First-principles data

Calculations on potassium calcium triiodide (KCaI3) (Cmcm, #63) with r2SCAN+rVV10 yield a net moment per formula unit of 0.00 μB.
With r2SCAN, we obtain for BaPd5H6 (P3m1, #156) a net moment per formula unit of 0.00 μB.
With LDA, we obtain for TiMnSi2 (Pmn21, #31) (remark: another spin order may be lower) a net moment per formula unit of 0.80 μB.
With r2SCAN+U, we obtain for LaCuO3 (P21/c, #14) a net moment per formula unit of 0.00 μB.
With r2SCAN+rVV10, we obtain for Ag2NiVSe4 (P-42m, #111) a net moment per formula unit of 0.00 μB.
Calculations on Cs6HgBi2 (Fm-3m, #225) with PBE yield a net moment per formula unit of 1.21 μB.
With LDA, we obtain for Mn5FePt2Ni8 (P-1) (remark: another spin order may be lower) a net moment per formula unit of 20.37 μB.
Calculations on Fe3Mn (P2/m, #10) with PBEsol+SOC (remark: another spin order may be lower) yield a net moment per formula unit of 7.16 μB.
Calculations on CuFeO(OH)2F (P21, #4) with r2SCAN+rVV10 yield a net moment per formula unit of 0.00 μB.
Calculations on CoGa (C2/m, #12) with r2SCAN yield a net moment per formula unit of 0.00 μB.
Calculations on KCdSn (P63/mmc, #194) with LDA yield a net moment per formula unit of 0.00 μB.
Calculations on MnCr2O4 (F-43m) with PBEsol+U (remark: another spin order may be lower) yield a net moment per formula unit of 6.00 μB.
Calculations on Mg30SnVO32 (P4/mmm, #123) with r2SCAN+U yield a net moment per formula unit of 3.00 μB.
Calculations on ZrPt2Cu (Pmmn, #59) with r2SCAN yield a net moment per formula unit of 0.00 μB.
With optPBE-vdW, we obtain for Cs2ReFBr5 (I4mm, #107) (remark: not the ground state) a net moment per formula unit of 3.00 μB.
Calculations on NbMnRuGa (F-43m, #216) with PBEsol (remark: other calculations of this phase find no net moment) yield a net moment per formula unit of 0.91 μB.
Calculations on Li15Ga4 (R-3m, #166) with PBE yield a net moment per formula unit of 0.00 μB.
With r2SCAN, we obtain for Ti6PdAs (Pm-3, #200) a net moment per formula unit of 0.00 μB.
With MS1, we obtain for MnFe8Pd3 (Pmmm, #47) (remark: another spin order may be lower) a net moment per formula unit of 27.55 μB.
Calculations on ZrZnGa2 (P42/mmc, #131) with r2SCAN yield a net moment per formula unit of 0.00 μB.
Calculations on Co3Au3In2 (Pm, #6) with BEEF-vdW yield a net moment per formula unit of 0.00 μB.
Calculations on HfCoAl4 (Pmma, #51) with r2SCAN yield a net moment per formula unit of 0.51 μB.
Calculations on full-Heusler Co2MnGa with r2SCAN+SOC yield a net moment per formula unit of 4.42 μB.
With r2SCAN+rVV10, we obtain for Ca3Zr2O7 (Cmc21, #36) a net moment per formula unit of 0.00 μB.